Computed values

In the lab, PbI2 (2H, P-3m1) shows an electronic permittivity of 6.1 (in the basal plane).
Task: estimate the r²SCAN result for PbI<sub>2</sub> (P-3m1).
Answer: electronic permittivity by r2SCAN 5.57

Task: estimate the r²SCAN result for IrAgRb<sub>2</sub>Cl<sub>6</sub> (Fm-3m).
Answer: electronic permittivity by r2SCAN 4.22

Q: What does r²SCAN give for Cd<sub>3</sub>B<sub>2</sub>O<sub>6</sub> (R-3c)?
A: The electronic permittivity by r2SCAN is 3.71.

Task: estimate the r²SCAN result for monazite-type SrSeO<sub>4</sub>.
Answer: electronic permittivity by r2SCAN 2.85

Task: estimate the r²SCAN result for Al<sub>3</sub>BN<sub>4</sub> (Pm).
Answer: electronic permittivity by r2SCAN 4.43

Task: estimate the r²SCAN result for Pb<sub>3</sub>O<sub>4</sub> (P4<sub>2</sub>/mbc).
Answer: electronic permittivity by r2SCAN 5.26

Task: estimate the r²SCAN result for CuC4N3 (Ima2).
Answer: electronic permittivity by r2SCAN 3.90

Task: estimate the r²SCAN result for CaC<sub>2</sub> (I4/mmm).
Answer: electronic permittivity by r2SCAN 3.73

Task: estimate the r²SCAN result for perovskite SrGeO<sub>3</sub>.
Answer: electronic permittivity by r2SCAN 4.28

Q: What does r²SCAN give for scheelite LuPO<sub>4</sub>?
A: The electronic permittivity by r2SCAN is 3.46.

Q: What does r²SCAN give for NaPaKr2Cl6 (Fm-3m)?
A: The electronic permittivity by r2SCAN is 2.71.

Task: estimate the r²SCAN result for YBaLiSe<sub>3</sub> (P2<sub>1</sub>/m).
Answer: electronic permittivity by r2SCAN 5.40

Q: What does r²SCAN give for Tl<sub>4</sub>TeO<sub>5</sub> (P-1)?
A: The electronic permittivity by r2SCAN is 6.77.

Task: estimate the r²SCAN result for K<sub>2</sub>SiF<sub>6</sub> (P-3m1).
Answer: electronic permittivity by r2SCAN 1.91

Task: estimate the r²SCAN result for LiF·2H<sub>2</sub>O (I-42d).
Answer: electronic permittivity by r2SCAN 1.93

Q: What does r²SCAN give for B<sub>2</sub>PS (P-3m1)?
A: The electronic permittivity by r2SCAN is 6.38.